Simulation summary

r2SCAN+rVV10 predicts that ErNiSb(110)/CuGaSe$_{2}$(110) has a work of separation of 1.36 J m-2, a shortest nearest-neighbour distance across the interface of 2.27 Å and a dipole-induced potential shift at the interface of -1.08 eV.
DFT-HSE06 predicts that Ca3(BO3)2 (Pnnm) has a calculated energy band gap of 6.2 eV.
DFT-r2SCAN predicts that LaRhSn3 (P2/m) has an interband ε$_{2}$ averaged over 800–2500 nm of 18.
DFT-r2SCAN predicts that RbLuBeF$_{6}$ (P2$_{1}$/m) has an effective mass of holes in the b direction of 15 m₀ and a c-axis hole effective mass of 38 m₀.
DFT-r2SCAN gives NaEuGa4 (P-6m2, no. 187) a Fermi-level density of states of 0.54 per eV per atom.
DFT-r2SCAN predicts that NaZn$_{4}$AsP$_{2}$ (R-3m) has a valence-band separation E$_{v1}$ − E$_{v2}$ of 0.00 eV.
r2SCAN+U predicts that Al2V4O9 (C2/c) has a m$_{e}$* along b of 3.1 m₀ and an electron effective mass m$_{e}$* at 10° from the (001) normal of 12 m₀.
DFT-r2SCAN predicts that ZrMoAl (Imma) has an elastic modulus c$_{44}$ of 92.1 GPa, an elastic modulus c$_{55}$ of 80.2 GPa and an elastic modulus c$_{66}$ of 70.4 GPa.
DFT-r2SCAN gives Na$_{3}$LiSn$_{2}$O$_{6}$ (C2/m) a hole effective mass at 8° from the c axis of 4.8 m₀, an effective mass of holes in the b direction of 6.8 m₀ and an effective mass of holes at 8° to the bc-plane normal of 8.8 m₀.
r2SCAN+D3(BJ)-ATM predicts that Au substituting for Cd in KNaCdSnS$_{4}$ (I-4) (substituted fraction x = 1/4) has a calculated largest gap near E$_{F}$ of 0.986 eV and a calculated electronic gap between occupied and empty levels of 0.510 eV.
DFT-HSE06 gives Li$_{3}$Rh$_{2}$PuS$_{6}$ (C2/m) a calculated minimum direct band gap of 1.80 eV.
TPSS predicts that YNi2Al3 (P6/mmm) (on the lattice of YPd2Al3) has a DOS within ~0.2 eV of E$_{F}$ of 0.542 states/eV per atom and a largest local spin magnetic moment μ$_{spin}$ of 0.000 μ_B.
DFT-r2SCAN predicts that Sc$_{2}$CuAu$_{2}$ZnAl$_{2}$ (P-4m2) has a mean Bader effective charge Q$_{B}$ of Sc of 1.56 e, a mean Bader effective charge Q$_{B}$ of Cu of -0.71 e, a mean Bader effective charge Q$_{B}$ of Au of -2.09 e, a mean Bader effective charge Q$_{B}$ of Zn of -0.56 e and a mean Bader effective charge Q$_{B}$ of Al of 1.16 e.
DFT-r2SCAN gives FeGaAl (I4mm) an incompressibility of 123 GPa.
DFT-r2SCAN predicts that K3MnCrO8 (R3m) has a refractive index n$_{⊥}$ for polarisation normal to c of 1.698 and a n$_{c}$ of 1.841.
DFT-r2SCAN predicts that YbZn$_{2}$As$_{2}$ (P-3m1) has an average volume per atom of 20 Å^3/atom.
r2SCAN+rVV10 with HSE06 band edges gives Fm-3m NbN(100) on F-43m InSb(110) (remark: this method failed a lab check: a barrier's change between two metals on one substrate) an electron barrier height of 0.241 eV and a hole barrier height of -0.152 eV.
BEEF-vdW predicts that W$_{3}$NbC$_{4}$ (Amm2) has an average volume per atom of 11 Å^3/atom.
r2SCAN+rVV10 gives C$_{11}$H$_{12}$N$_{2}$O$_{2}$ (P2$_{1}$) a ΔE$_{hull}$ of 146 meV per atom, a cohesive energy of the solid of 4.97 eV per atom and a ρ$_{calc}$ of 1.43 g/cm³.
DFT-r2SCAN gives Y3Co7Al2 (R-3m) a magnetic moment of 0.0 Bohr magnetons per atom.
DFT-r2SCAN predicts that CuAl$_{2}$O$_{4}$ (copper aluminate) (Cm) (T/K = 300) has a lattice component of thermal conductivity (κ$_{l}$) of 4.1 W/mK, an isotopically pure lattice thermal conductivity of 4.1 W/mK, a lattice thermal conductivity at a crystallite size of 100 nm of 3.2 W/mK, a phonon thermal diffusivity of 1.3 mm²/s, a heat capacity at constant volume (C$_{v}$) of 3.09 MJ/(m³ K) and a heat-capacity-weighted anharmonic phonon linewidth as a percentage of frequency of 1.9.
SCAN predicts that TaIr8 (I4/mmm) has a DOS within ~0.2 eV of E$_{F}$ of 0.837 states/eV per atom.
PBEsol+DMFT at 600 K, paramagnetic gives Ca$_{2}$FeAlPO$_{3}$ (P4/nmm) (double counting: following, kelvin: 600) a DMFT-calculated electronic gap of the paramagnet of 0.0 eV, a mass enhancement m*/m from DFT+DMFT of 1.75, a DMFT Sommerfeld coefficient C$_{el}$/T per formula unit of 7.2 mJ/(mol K²), a maximum persistent local magnetic moment along one axis in the paramagnetic state (DMFT) of 0.57 μ_B and a maximum DMFT instantaneous local moment √⟨m_z²⟩ of 1.87 μ_B.
DFT-r2SCAN predicts that Al4SeS3 (P63/mmc) has a high-frequency dielectric constant ε$_{∞}$ (r2SCAN) of 5.47.
DFT-HSE06 predicts that Sr substituting for Ag in Ag$_{3}$NbS$_{4}$ (P-43m) (remark: further charges may be stable) has a (+1/0) level relative to the valence band maximum of 2.12 eV and a (+1/0) level's depth below the conduction band minimum of 0.44 eV.
DFT-r2SCAN predicts that Ca3Au2As (P-3m1) has a shear modulus G of 23.4 GPa, a Young's modulus E of 60.8 GPa, a Poisson's coefficient ν of 0.30, a ρ$_{calc}$ of 6.90 g/cm³, a bulk modulus of 50.0 GPa and a universal elastic anisotropy index of 0.15.
DFT-PBEsol predicts that TiNbCu$_{3}$Al (Amm2) has a lowest optical-branch frequency at the BZ center (negative for an imaginary mode) of 76.45 cm⁻¹.
r2SCAN+rVV10 with HSE06 band edges gives Mg on Ga's site in GaAlSb2 (I-42d) a (0/-1) level relative to the valence band maximum of 0.02 eV and a (0/-1) level's depth below the conduction band minimum of 1.39 eV.
DFT-r2SCAN predicts that Zr$_{2}$RuO$_{6}$ (P1) has an average volume per atom of 11 Å^3/atom.
DFT-HSE06 gives NaAlPH (P3m1) a calculated energy band gap of 3.0 eV.
Meep, on PBEsol gives Ti2GeN (P63/mmc) (gap: HSE06, wavelength: 248, period: 100, width: 30, height: 150) a wire-grid polarizer extinction ratio at 248 nm of 35.3 dB and a WGP transmission T (λ = 248 nm) of 44 %.
SevenNet-0 (machine-learned potential) gives wolframite-type scandium tantalate (remark: without LO-TO splitting) a top zone-centre optical mode of 786 cm⁻¹.